At the r2SCAN with HSE06 band edges level, a Ho dopant on a Na site in Na2LuMoO4(PO4) [Ibca] (in the growth that favours it most) (remark: further charges may be stable) shows an E_f(q = +2, E_F = E_VBM) of -6.68 eV, an E_f(q = +1, E_F = E_VBM) of -2.40 eV and an E_f(q = 0, E_F = E_VBM) of 2.44 eV.
According to r2SCAN with HSE06 band edges, a substitutional Ti impurity at the Ta site (Ti_Ta) in GeTa2O6 [Cc] (Wyckoff site 4a, (x, y, z) = (0.16, 0.25, 0.37), atomic chemical potentials minimizing the defect formation energy) has an E_f(q = +1, E_F = E_VBM) of 0.99 eV, an E_f(q = 0, E_F = E_VBM) of 1.14 eV, an E_f(q = -1, E_F = E_VBM) of 2.08 eV and an E_f(q = -2, E_F = E_VBM) of 4.86 eV.
According to r2SCAN with HSE06 band edges, a substitutional Al impurity at the Zn site (Al_Zn) in chalcopyrite zinc germanium arsenide (under the most favorable growth conditions for the defect) (remark: further charges may be stable) has an E_f(q = +1, E_F = E_VBM) of -0.14 eV and an E_f(q = 0, E_F = E_VBM) of 0.90 eV.
According to r2SCAN with HSE06 band edges, a substitutional Cl impurity at the O site (Cl_O) in GaBi25O39 [P1] (Wyckoff site 1a, (x, y, z) = (0.16, 1.0, 0.71), atomic chemical potentials minimizing the defect formation energy) has an E_f(q = +1, E_F = E_VBM) of -0.70 eV, an E_f(q = 0, E_F = E_VBM) of 2.39 eV and an E_f(q = -1, E_F = E_VBM) of 4.99 eV.
According to r2SCAN+rVV10 with HSE06 band edges, a vacant Sb site (Va_Sb) in Al2SbAs [P-4m2] (under the most favorable growth conditions for the defect) (remark: further charges may be stable) has an E_f(q = +3, E_F = E_VBM) of 2.64 eV, an E_f(q = +2, E_F = E_VBM) of 2.55 eV, an E_f(q = +1, E_F = E_VBM) of 2.33 eV, an E_f(q = 0, E_F = E_VBM) of 2.82 eV, an E_f(q = -1, E_F = E_VBM) of 3.29 eV and an E_f(q = -2, E_F = E_VBM) of 5.14 eV.
According to r2SCAN with HSE06 band edges, a substitutional Zr impurity at the La site (Zr_La) in Zn3LaAs3 [Pnma] (under the most favorable growth conditions for the defect) (remark: further charges may be stable) has an E_f(q = +1, E_F = E_VBM) of 1.40 eV and an E_f(q = 0, E_F = E_VBM) of 1.81 eV.
According to r2SCAN+rVV10 with HSE06 band edges, Dy on Ac's site in AcCl3 [P63/m] (in the growth that favours it most) has an E_f(q = +4, E_F = E_VBM) of -0.09 eV, an E_f(q = +3, E_F = E_VBM) of -0.08 eV, an E_f(q = +2, E_F = E_VBM) of -0.20 eV, an E_f(q = +1, E_F = E_VBM) of -0.63 eV, an E_f(q = 0, E_F = E_VBM) of 0.42 eV and an E_f(q = -1, E_F = E_VBM) of 6.65 eV.
At the r2SCAN with HSE06 band edges level, a substitutional Ga impurity at the Si site (Ga_Si) in alpha-silicon nitride [P31c] (Wyckoff position 6c at (0.09, 0.83, 0.29), growth conditions giving the defect its lowest formation energy) (remark: further charges may be stable) shows an E_f(q = +1, E_F = E_VBM) of 2.89 eV, an E_f(q = 0, E_F = E_VBM) of 2.38 eV and an E_f(q = -1, E_F = E_VBM) of 3.52 eV.
At the r2SCAN+rVV10 with HSE06 band edges level, a substitutional Sb impurity at the Se site (Sb_Se) in barium diselenide [C2/c] (under the most favorable growth conditions for the defect) shows an E_f(q = +1, E_F = E_VBM) of 1.51 eV and an E_f(q = -1, E_F = E_VBM) of 2.98 eV.
According to r2SCAN+rVV10 with HSE06 band edges, a substitutional Eu impurity at the Cu site (Eu_Cu) in Ga3CuAs2Te2 [P-4m2] (under the most favorable growth conditions for the defect) (remark: further charges may be stable) has an E_f(q = +2, E_F = E_VBM) of 2.23 eV and an E_f(q = +1, E_F = E_VBM) of 1.88 eV.
At the r2SCAN with HSE06 band edges level, Zr on Y's site in Sr6YAl(BO3)6 [R-3] (in the growth that favours it most) shows an E_f(q = +1, E_F = E_VBM) of -4.26 eV, an E_f(q = 0, E_F = E_VBM) of 1.02 eV, an E_f(q = -1, E_F = E_VBM) of 6.99 eV, an E_f(q = -2, E_F = E_VBM) of 13.16 eV and an E_f(q = -3, E_F = E_VBM) of 19.39 eV.
At the r2SCAN with HSE06 band edges level, a substitutional Mg impurity at the Al site (Mg_Al) in AlGaO3 [R32] (under the most favorable growth conditions for the defect) shows an E_f(q = +1, E_F = E_VBM) of 2.23 eV, an E_f(q = 0, E_F = E_VBM) of 2.27 eV and an E_f(q = -1, E_F = E_VBM) of 3.46 eV.
At the r2SCAN with HSE06 band edges level, interstitial Ge (Ge_i) in chalcopyrite BeGeAs2 (under the most favorable growth conditions for the defect) shows an E_f(q = +1, E_F = E_VBM) of 3.91 eV, an E_f(q = 0, E_F = E_VBM) of 4.29 eV and an E_f(q = -1, E_F = E_VBM) of 5.64 eV.
At the r2SCAN with HSE06 band edges level, interstitial Lu (Lu_i) in Lu2BaO4 [Pnma] (under the most favorable growth conditions for the defect) (remark: further charges may be stable) shows an E_f(q = +3, E_F = E_VBM) of -5.34 eV.
At the r2SCAN with HSE06 band edges level, I on Te's site in Cu2TiTe3 [C2/m] (site 4i at 0.09 0 0.83, in the growth that favours it most) shows an E_f(q = +1, E_F = E_VBM) of 0.74 eV and an E_f(q = 0, E_F = E_VBM) of 1.03 eV.
At the r2SCAN+rVV10 with HSE06 band edges level, a substitutional Ni impurity at the Mg site (Ni_Mg) in HgMg3Te4 [P-43m] (under the most favorable growth conditions for the defect) shows an E_f(q = +3, E_F = E_VBM) of 1.13 eV, an E_f(q = +2, E_F = E_VBM) of 0.97 eV, an E_f(q = +1, E_F = E_VBM) of 0.63 eV, an E_f(q = 0, E_F = E_VBM) of 0.91 eV, an E_f(q = -1, E_F = E_VBM) of 2.46 eV and an E_f(q = -2, E_F = E_VBM) of 4.95 eV.